DFT results

Within HSE06 + SOC, holes in Li₆MoN₄ [P4₂/nmc] is found to have a Seebeck coefficient at 900 K and a carrier concentration of 1e+18 cm⁻³ of 786 uV/K, a Seebeck coefficient at 900 K and a carrier concentration of 1e+19 cm⁻³ of 588 uV/K, a Seebeck coefficient at 900 K and a carrier concentration of 1e+20 cm⁻³ of 391 uV/K and a Seebeck coefficient at 900 K and a carrier concentration of 1e+21 cm⁻³ of 207 uV/K.

Holes in KZn₂(BO₃)Br₂ [R32] was studied in r2SCAN + SOC, where its Seebeck coefficient at 900 K and a carrier concentration of 1e+18 cm⁻³ equals 777 uV/K, its Seebeck coefficient at 900 K and a carrier concentration of 1e+19 cm⁻³ equals 578 uV/K, its Seebeck coefficient at 900 K and a carrier concentration of 1e+20 cm⁻³ equals 380 uV/K and its Seebeck coefficient at 900 K and a carrier concentration of 1e+21 cm⁻³ equals 183 uV/K.

Within r2SCAN + SOC, holes in tetragonal CsAuI₃ perovskite (remark: The undoped crystal's own electrons and holes change the coefficient by 10 μV/K or more up to 10¹⁹ per cm³ at 600 K and up to 10¹⁹ at 900 K, and the second set's often at heavier doping and lower temperature too. Those values, of which some even have their sign reversed, hang on the gap, and on giving electrons and holes the same relaxation time. r2SCAN usually makes a gap too narrow. HSE06 gives these bands a gap of 0.73 eV) is found to have a Seebeck coefficient at 900 K and a carrier concentration of 1e+18 cm⁻³ of -46 uV/K, a Seebeck coefficient at 900 K and a carrier concentration of 1e+19 cm⁻³ of 136 uV/K, a Seebeck coefficient at 900 K and a carrier concentration of 1e+20 cm⁻³ of 241 uV/K and a Seebeck coefficient at 900 K and a carrier concentration of 1e+21 cm⁻³ of 83 uV/K.

Within HSE06 + SOC, conduction electrons in silicon monotelluride [Cmc2₁] is found to have a Seebeck coefficient at 900 K and a carrier concentration of 1e+18 cm⁻³ of -483 uV/K, a Seebeck coefficient at 900 K and a carrier concentration of 1e+19 cm⁻³ of -362 uV/K, a Seebeck coefficient at 900 K and a carrier concentration of 1e+20 cm⁻³ of -178 uV/K and a Seebeck coefficient at 900 K and a carrier concentration of 1e+21 cm⁻³ of -85 uV/K.

Holes in strontium hydroxide chloride [P6₃mc] was studied in HSE06 + SOC (remark: The holes are so heavy that they may hop rather than move in bands, which the calculation assumes), where its Seebeck coefficient at 900 K and a carrier concentration of 1e+18 cm⁻³ equals 913 uV/K, its Seebeck coefficient at 900 K and a carrier concentration of 1e+19 cm⁻³ equals 715 uV/K, its Seebeck coefficient at 900 K and a carrier concentration of 1e+20 cm⁻³ equals 517 uV/K and its Seebeck coefficient at 900 K and a carrier concentration of 1e+21 cm⁻³ equals 320 uV/K.

Within HSE06 + SOC, conduction electrons in SrZnHf₂N₄ [Cmcm] is found to have a Seebeck coefficient at 900 K and a carrier concentration of 1e+18 cm⁻³ of -574 uV/K, a Seebeck coefficient at 900 K and a carrier concentration of 1e+19 cm⁻³ of -377 uV/K and a Seebeck coefficient at 900 K and a carrier concentration of 1e+20 cm⁻³ of -190 uV/K.

Conduction electrons in rubidium polyphosphate [P2₁/c] was studied in HSE06 + SOC, where its Seebeck coefficient at 900 K and a carrier concentration of 1e+18 cm⁻³ equals -542 uV/K, its Seebeck coefficient at 900 K and a carrier concentration of 1e+19 cm⁻³ equals -345 uV/K and its Seebeck coefficient at 900 K and a carrier concentration of 1e+20 cm⁻³ equals -162 uV/K.

Conduction electrons in BaCaGaF₇ [P2/c] was studied in r2SCAN + SOC, where its Seebeck coefficient at 900 K and a carrier concentration of 1e+18 cm⁻³ equals -565 uV/K, its Seebeck coefficient at 900 K and a carrier concentration of 1e+19 cm⁻³ equals -367 uV/K and its Seebeck coefficient at 900 K and a carrier concentration of 1e+20 cm⁻³ equals -177 uV/K.

Conduction electrons in TlErSe₂ [R3̄m] was studied in HSE06, where its Seebeck coefficient at 900 K and a carrier concentration of 1e+18 cm⁻³ equals -738 uV/K, its Seebeck coefficient at 900 K and a carrier concentration of 1e+19 cm⁻³ equals -540 uV/K, its Seebeck coefficient at 900 K and a carrier concentration of 1e+20 cm⁻³ equals -344 uV/K and its Seebeck coefficient at 900 K and a carrier concentration of 1e+21 cm⁻³ equals -164 uV/K.

Conduction electrons in CdSnSbP [Cc] was studied in HSE06 + SOC, where its Seebeck coefficient at 900 K and a carrier concentration of 1e+18 cm⁻³ equals -277 uV/K and its Seebeck coefficient at 900 K and a carrier concentration of 1e+19 cm⁻³ equals -145 uV/K.

Within HSE06 + SOC, electrons in ThNF [R-3m] is found to have a Seebeck coefficient at 900 K and a carrier concentration of 1e+18 cm⁻³ of -723 uV/K, a Seebeck coefficient at 900 K and a carrier concentration of 1e+19 cm⁻³ of -524 uV/K, a Seebeck coefficient at 900 K and a carrier concentration of 1e+20 cm⁻³ of -326 uV/K and a Seebeck coefficient at 900 K and a carrier concentration of 1e+21 cm⁻³ of -132 uV/K.

Within HSE06, conduction electrons in neodymium monoantimonide [Fm3̄m] is found to have a Seebeck coefficient at 900 K and a carrier concentration of 1e+18 cm⁻³ of -9 uV/K, a Seebeck coefficient at 900 K and a carrier concentration of 1e+19 cm⁻³ of -9 uV/K, a Seebeck coefficient at 900 K and a carrier concentration of 1e+20 cm⁻³ of -12 uV/K and a Seebeck coefficient at 900 K and a carrier concentration of 1e+21 cm⁻³ of -26 uV/K.

Within HSE06 + SOC, electrons in Cd5Te4S [R3m] is found to have a Seebeck coefficient at 900 K and a carrier concentration of 1e+18 cm⁻³ of -382 uV/K, a Seebeck coefficient at 900 K and a carrier concentration of 1e+19 cm⁻³ of -200 uV/K and a Seebeck coefficient at 900 K and a carrier concentration of 1e+20 cm⁻³ of -67 uV/K.

Within HSE06 + SOC, conduction electrons in magnesium hexafluorogermanate [Fm3̄m] is found to have a Seebeck coefficient at 900 K and a carrier concentration of 1e+18 cm⁻³ of -566 uV/K, a Seebeck coefficient at 900 K and a carrier concentration of 1e+19 cm⁻³ of -369 uV/K and a Seebeck coefficient at 900 K and a carrier concentration of 1e+20 cm⁻³ of -182 uV/K.

Holes in Cs2AgBiCl6 double perovskite [Fm-3m] was studied in HSE06 + SOC, where its Seebeck coefficient at 900 K and a carrier concentration of 1e+18 cm⁻³ equals 659 uV/K, its Seebeck coefficient at 900 K and a carrier concentration of 1e+19 cm⁻³ equals 461 uV/K, its Seebeck coefficient at 900 K and a carrier concentration of 1e+20 cm⁻³ equals 265 uV/K and its Seebeck coefficient at 900 K and a carrier concentration of 1e+21 cm⁻³ equals 79 uV/K.

Holes in B1 caesium iodide was studied in r2SCAN + SOC, where its Seebeck coefficient at 900 K and a carrier concentration of 1e+18 cm⁻³ equals 816 uV/K, its Seebeck coefficient at 900 K and a carrier concentration of 1e+19 cm⁻³ equals 617 uV/K, its Seebeck coefficient at 900 K and a carrier concentration of 1e+20 cm⁻³ equals 419 uV/K and its Seebeck coefficient at 900 K and a carrier concentration of 1e+21 cm⁻³ equals 222 uV/K.